First-principles data

We ran r2SCAN on CoAuZn6 (#12) and found that its E_hull is 79 meV per atom, its energy of cohesion is 2.17 eV per atom, its volumetric mass density is 9.48 g cm⁻³ and its energy of formation including the spin-orbit interaction is -0.051 eV per atom.
When Li3CuNp2S6 (C2/m) is calculated with r2SCAN, the E_hull is 60 meV per atom, the energy of cohesion is 4.43 eV per atom, the volumetric mass density is 5.35 g cm⁻³ and the energy of formation including the spin-orbit interaction is -1.499 eV per atom.
We ran r2SCAN+rVV10 on Fr6SnBr8 (#148) and found that its E_hull is 41 meV per atom, its volumetric mass density is 5.18 g cm⁻³ and its energy of formation including the spin-orbit interaction is -1.731 eV per atom.
We ran r2SCAN+U on Tb2Cu(SO4)2(TeO3)2 (#2) (remark: 4f levels left out) and found that its E_hull is 0.0 meV per atom, its volumetric mass density is 5.45 g cm⁻³, its non-4f contribution to the total magnetic moment is 0.00 μB per formula unit and its energy of formation including the spin-orbit interaction is -2.089 eV per atom.
When strontium aluminate (SrAl2O4) (#5) is calculated with r2SCAN, the E_hull is 15 meV per atom, the energy of cohesion is 6.21 eV per atom and the volumetric mass density is 3.54 g cm⁻³.
When Y2CoCrO6 (P21/c) is calculated with r2SCAN+U, the E_hull is 6 meV per atom and the volumetric mass density is 6.00 g cm⁻³.
We ran r2SCAN on Ba4In2Am2O11 (#38) and found that its E_hull is 28 meV per atom, its energy of cohesion is 5.26 eV per atom, its volumetric mass density is 7.51 g cm⁻³ and its energy of formation including the spin-orbit interaction is -2.734 eV per atom.
When ErSbO4 (#14) is calculated with r2SCAN (remark: 4f levels left out), the E_hull is 0.0 meV per atom, the volumetric mass density is 7.99 g cm⁻³ and the energy of formation including the spin-orbit interaction is -2.652 eV per atom.
When Fe3Cm(BO3)4 (#155) is calculated with r2SCAN+U, the E_hull is 12 meV per atom, the volumetric mass density is 5.31 g cm⁻³, the M_tot is 0.00 μB per formula unit and the energy of formation including the spin-orbit interaction is -2.460 eV per atom.
When Fr2MnSe2 (#72) is calculated with r2SCAN+rVV10, the E_hull is 0.0 meV per atom, the volumetric mass density is 5.90 g cm⁻³ and the energy of formation including the spin-orbit interaction is -1.261 eV per atom.
We ran r2SCAN on Ce3ThO8 (#221) and found that its E_hull is 7 meV per atom, its energy of cohesion is 7.21 eV per atom, its volumetric mass density is 7.87 g cm⁻³ and its energy of formation including the spin-orbit interaction is -3.834 eV per atom.
We ran r2SCAN on BaLa2PtO5 (P4/mbm) and found that its E_hull is 0.0 meV per atom, its energy of cohesion is 6.21 eV per atom, its volumetric mass density is 8.08 g cm⁻³ and its energy of formation including the spin-orbit interaction is -2.901 eV per atom.
When ScSeCl (#59) is calculated with r2SCAN+rVV10, the E_hull is 13 meV per atom, the energy of cohesion is 4.94 eV per atom and the volumetric mass density is 3.58 g cm⁻³.
When La6MnGe2S14 (#143) is calculated with r2SCAN, the E_hull is 0.0 meV per atom, the energy of cohesion is 5.21 eV per atom and the volumetric mass density is 4.50 g cm⁻³.
When TlBiCo2Cl8 (#148) is calculated with r2SCAN+U+rVV10, the E_hull is 73 meV per atom, the volumetric mass density is 4.29 g cm⁻³ and the energy of formation including the spin-orbit interaction is -0.997 eV per atom.
When RbCuMnSe2 (#119) is calculated with r2SCAN, the E_hull is 0.0 meV per atom, the energy of cohesion is 3.55 eV per atom and the volumetric mass density is 5.00 g cm⁻³.